Computed values

Within GGA-PBEsol, TaMo3 (P4/mmm) is found to have a mean Fermi velocity ⟨vF⟩ of 6.817 10⁵ m/s, a shear modulus (VRH average) of 116.4 GPa, a Young's modulus E in the Hill approximation of 304.5 GPa, an elastic constant C11 of 464.4 GPa, an elastic constant C12 of 165.6 GPa and an elastic constant C13 of 164.3 GPa.